Q: What does r²SCAN give for B2RhTa (Pnma, #62)?
A: The formation energy relative to the convex hull is 113 meV per atom, the atomization energy per atom is 7.00 eV per atom, the electronic DOS g(E_F) is 0.46 per eV per atom, the unrenormalised electronic heat capacity coefficient is 4.40 mJ/(mol K²), the mass density is 11.93 g cm⁻³ and the formation energy E_f calculated with spin–orbit coupling (SOC) is -0.555 eV per atom.

Task: estimate the r2SCAN+rVV10 result for Ba7Bi2O2Zn (I4/mmm, #139).
Answer: formation energy relative to the convex hull 37 meV per atom, atomization energy per atom 3.82 eV per atom, electronic DOS g(E_F) 0.18 per eV per atom, unrenormalised electronic heat capacity coefficient 5.2 mJ/(mol K²), mass density 5.89 g cm⁻³ and formation energy E_f calculated with spin–orbit coupling (SOC) -1.472 eV per atom

Task: estimate the r²SCAN result for C2LaRh (Cc, #9).
Answer: formation energy relative to the convex hull 0.0 meV per atom, atomization energy per atom 6.60 eV per atom, electronic DOS g(E_F) 0.07 per eV per atom, unrenormalised electronic heat capacity coefficient 0.68 mJ/(mol K²) and mass density 7.27 g cm⁻³

Q: What does r²SCAN give for BiPd2Rh (P4/mmm, #123)?
A: The formation energy relative to the convex hull is 68 meV per atom, the atomization energy per atom is 4.11 eV per atom, the electronic DOS g(E_F) is 0.34 per eV per atom, the unrenormalised electronic heat capacity coefficient is 3.20 mJ/(mol K²), the mass density is 13.01 g cm⁻³ and the formation energy E_f calculated with spin–orbit coupling (SOC) is -0.071 eV per atom.

Q: What does r²SCAN give for BaMg4Au4 (P42/nmc)?
A: The formation energy relative to the convex hull is 41 meV per atom, the atomization energy per atom is 3.10 eV per atom, the electronic DOS g(E_F) is 0.35 per eV per atom, the unrenormalised electronic heat capacity coefficient is 7.56 mJ/(mol K²), the mass density is 8.15 g cm⁻³ and the formation energy E_f calculated with spin–orbit coupling (SOC) is -0.600 eV per atom.

Q: What does r²SCAN give for Pd2Pt3Ti3 (Immm, #71)?
A: The formation energy relative to the convex hull is 30 meV per atom, the atomization energy per atom is 5.78 eV per atom, the electronic DOS g(E_F) is 0.73 per eV per atom, the unrenormalised electronic heat capacity coefficient is 13.84 mJ/(mol K²), the mass density is 12.73 g cm⁻³ and the formation energy E_f calculated with spin–orbit coupling (SOC) is -0.857 eV per atom.

Task: estimate the r²SCAN result for BiIn4Mg5 (P4/mmm, #123).
Answer: formation energy relative to the convex hull 90 meV per atom, atomization energy per atom 2.13 eV per atom, electronic DOS g(E_F) 0.41 per eV per atom, unrenormalised electronic heat capacity coefficient 9.8 mJ/(mol K²), mass density 5.52 g cm⁻³ and formation energy E_f calculated with spin–orbit coupling (SOC) -0.086 eV per atom

Task: estimate the r2SCAN+rVV10 result for TaV3Te8 (R-3m).
Answer: formation energy relative to the convex hull 65 meV per atom, atomization energy per atom 4.05 eV per atom, electronic DOS g(E_F) 0.51 per eV per atom, unrenormalised electronic heat capacity coefficient 14.5 mJ/(mol K²), mass density 6.89 g cm⁻³ and formation energy E_f calculated with spin–orbit coupling (SOC) -0.452 eV per atom

Q: What does r²SCAN give for Ag3CuF8 (C222, #21)?
A: The formation energy relative to the convex hull is 90 meV per atom, the atomization energy per atom is 3.00 eV per atom, the electronic DOS g(E_F) is 0.20 per eV per atom, the unrenormalised electronic heat capacity coefficient is 5.6 mJ/(mol K²) and the mass density is 4.71 g cm⁻³.

Task: estimate the r²SCAN result for PdCuIn4 (I422).
Answer: formation energy relative to the convex hull 54 meV per atom, atomization energy per atom 3.16 eV per atom, electronic DOS g(E_F) 0.38 per eV per atom, unrenormalised electronic heat capacity coefficient 5.34 mJ/(mol K²) and mass density 8.75 g cm⁻³

Task: estimate the r²SCAN result for CoMn2Pd9 (P4/mmm, #123).
Answer: formation energy relative to the convex hull 18 meV per atom, atomization energy per atom 4.25 eV per atom, electronic DOS g(E_F) 0.79 per eV per atom, unrenormalised electronic heat capacity coefficient 22.4 mJ/(mol K²) and mass density 10.65 g cm⁻³

Task: estimate the r²SCAN result for PdAg2Zn3 (Cmmm).
Answer: formation energy relative to the convex hull 36 meV per atom, atomization energy per atom 2.59 eV per atom, electronic DOS g(E_F) 0.27 per eV per atom, unrenormalised electronic heat capacity coefficient 3.78 mJ/(mol K²) and mass density 9.58 g cm⁻³

Task: estimate the r²SCAN result for B2TiV (Amm2, #38).
Answer: formation energy relative to the convex hull 17 meV per atom, atomization energy per atom 6.33 eV per atom, electronic DOS g(E_F) 0.47 per eV per atom, unrenormalised electronic heat capacity coefficient 4.44 mJ/(mol K²) and mass density 5.14 g cm⁻³

Task: estimate the r²SCAN result for In3RuSc3Si2 (P-62m, #189).
Answer: formation energy relative to the convex hull 153 meV per atom, atomization energy per atom 4.42 eV per atom, electronic DOS g(E_F) 0.31 per eV per atom, unrenormalised electronic heat capacity coefficient 6.57 mJ/(mol K²) and mass density 6.01 g cm⁻³

Task: estimate the r²SCAN result for Ir2LaNb2 (I4/mmm, #139).
Answer: formation energy relative to the convex hull 1 meV per atom, atomization energy per atom 6.84 eV per atom, electronic DOS g(E_F) 0.60 per eV per atom, unrenormalised electronic heat capacity coefficient 7.10 mJ/(mol K²), mass density 11.07 g cm⁻³ and formation energy E_f calculated with spin–orbit coupling (SOC) -0.635 eV per atom

Q: What does r²SCAN give for Al4AuRh3 (P4/mmm, #123)?
A: The formation energy relative to the convex hull is 42 meV per atom, the atomization energy per atom is 5.20 eV per atom, the electronic DOS g(E_F) is 0.24 per eV per atom, the unrenormalised electronic heat capacity coefficient is 4.48 mJ/(mol K²), the mass density is 9.15 g cm⁻³ and the formation energy E_f calculated with spin–orbit coupling (SOC) is -0.938 eV per atom.

Task: estimate the r²SCAN result for Mn3Co4Sb (I4/mmm).
Answer: formation energy relative to the convex hull 18 meV per atom, atomization energy per atom 4.05 eV per atom, electronic DOS g(E_F) 0.40 per eV per atom, unrenormalised electronic heat capacity coefficient 7.60 mJ/(mol K²), mass density 8.75 g cm⁻³ and formation energy E_f calculated with spin–orbit coupling (SOC) -0.157 eV per atom

Q: What does r²SCAN give for GdNi4As2 (P42/mnm)?
A: The formation energy relative to the convex hull is 15 meV per atom, the atomization energy per atom is 4.68 eV per atom, the electronic DOS g(E_F) is 0.73 per eV per atom, the unrenormalised electronic heat capacity coefficient is 12.04 mJ/(mol K²) and the mass density is 9.17 g cm⁻³.

Q: What does r²SCAN give for Au4Sc5Zr (P4/mmm, #123)?
A: The formation energy relative to the convex hull is 60 meV per atom, the atomization energy per atom is 4.63 eV per atom, the electronic DOS g(E_F) is 0.75 per eV per atom, the unrenormalised electronic heat capacity coefficient is 17.6 mJ/(mol K²), the mass density is 9.05 g cm⁻³ and the formation energy E_f calculated with spin–orbit coupling (SOC) is -0.705 eV per atom.

Q: What does r²SCAN give for B4RhY (I4/mmm, #139)?
A: The formation energy relative to the convex hull is 0.0 meV per atom, the atomization energy per atom is 6.40 eV per atom, the electronic DOS g(E_F) is 0.17 per eV per atom, the unrenormalised electronic heat capacity coefficient is 2.40 mJ/(mol K²) and the mass density is 6.00 g cm⁻³.

Q: What does r²SCAN give for La3SnO3 (C2/m)?
A: The formation energy relative to the convex hull is 0.0 meV per atom, the atomization energy per atom is 6.26 eV per atom, the electronic DOS g(E_F) is 0.15 per eV per atom, the unrenormalised electronic heat capacity coefficient is 2.38 mJ/(mol K²), the mass density is 6.13 g cm⁻³ and the formation energy E_f calculated with spin–orbit coupling (SOC) is -2.897 eV per atom.

Task: estimate the r²SCAN result for CoLaP (P63/mmc, #194).
Answer: formation energy relative to the convex hull 195 meV per atom, atomization energy per atom 5.03 eV per atom, electronic DOS g(E_F) 0.66 per eV per atom, unrenormalised electronic heat capacity coefficient 4.65 mJ/(mol K²) and mass density 6.63 g cm⁻³

Q: What does r²SCAN give for Ga2TiZn (P4/mmm, #123)?
A: The formation energy relative to the convex hull is 0.0 meV per atom, the atomization energy per atom is 3.37 eV per atom, the electronic DOS g(E_F) is 0.26 per eV per atom, the unrenormalised electronic heat capacity coefficient is 2.48 mJ/(mol K²) and the mass density is 7.07 g cm⁻³.

Q: What does r²SCAN give for PrCo2Al8 (Pbam)?
A: The formation energy relative to the convex hull is 0.0 meV per atom, the electronic DOS g(E_F) is 0.36 per eV per atom, the unrenormalised electronic heat capacity coefficient is 9.3 mJ/(mol K²) and the mass density is 4.45 g cm⁻³.